First-principles data

Crystal	Space group	Case	Functional	Result
SnCoFeTi	R3̄m	double counting: fixed, kelvin: 600	PBEsol+DMFT at 600 K with a fixed double counting	magnetic ions' share of the states at the poorer edge of the gap by DMFT, taken as 0 if there is no gap or a wide band sets it 0.0 %
CoLi₂Cl₄	Cmmm	-	PBEsol+DMFT at 600 K	magnetic ions' share of the states at the poorer edge of the gap by DMFT, taken as 0 if there is no gap or a wide band sets it 53 %; mean lasting moment of the Co atoms by DMFT 2.9 μB
V₂SbTe	Pmm2	double counting: fixed, kelvin: 600	PBEsol+DMFT at 600 K with a fixed double counting	magnetic ions' share of the states at the poorer edge of the gap by DMFT, taken as 0 if there is no gap or a wide band sets it 0.0 %
MnB2O4	I-4	double counting: following, kelvin: 600	PBEsol+DMFT at 600 K	magnetic ions' share of the states at the poorer edge of the gap by DMFT, taken as 0 if there is no gap or a wide band sets it 58 %; mean lasting moment of the Mn atoms by DMFT 4.9 μB
Ba4Cu3ZrO9	Pm-3n	double counting: following, kelvin: 600	PBEsol+DMFT at 600 K	magnetic ions' share of the states at the poorer edge of the gap by DMFT, taken as 0 if there is no gap or a wide band sets it 0.0 %